Computed values

- cobalt iron sulfide (CoFe₂S₆) (Pnnm, #58): r²SCAN+rVV10 cell volume V (Z = 2) 245.5 Å³, volume per atom 13.64 Å³
- intermetallic YHfAg₄ (Cmmm, #65): GGA-PBEsol cell volume V (12 atoms) 229.7 Å³, volume per atom 19.14 Å³
- Sr3SnGe2F18 (R32): r²SCAN cell volume V (hexagonal axes, 72 atoms) 1136 Å³
- magnesium beryllium zinc telluride (MgBeZn₄Te₆) (P3m1, #156): PBEsol+U cell volume V (Z = 1) 329.1 Å³
- Pb₄SeS₃ (R3̄m, #166): r²SCAN+rVV10 cell volume V (hexagonal axes) 645.4 Å³, number of atoms in the cell 24
- barium iridium germanide (Ba₃Ir₄Ge₁₆) (I4/mmm, #139): r²SCAN cell volume V 961.9 Å³, number of atoms in the cell 46, volume per atom 20.91 Å³
- RbBa₂Al₅Si₃O₁₆ (P1, #1): r²SCAN cell volume V (27 atoms) 409.3 Å³
- nickel tin phosphide (Ni₂SnP) (Pnma, #62): r²SCAN cell volume V (16 atoms) 232.0 Å³
- SnGeBi₂Se₅ (R3m, #160): rev-vdW-DF2 cell volume V (hexagonal axes) 751.8 Å³, number of atoms in the cell 27, volume per atom 27.84 Å³
- TaRuAs (F-43m): MS-B86bl cell volume V 208.0 Å³, number of atoms in the cell 12
- intermetallic Be₂Zn (Fd3̄m, #227): GGA-PBE cell volume V 239.8 Å³, number of formula units Z 8
- Al4PAs3 (P-43m): r²SCAN cell volume V 177.9 Å³, number of formula units Z 1, volume per atom 22.24 Å³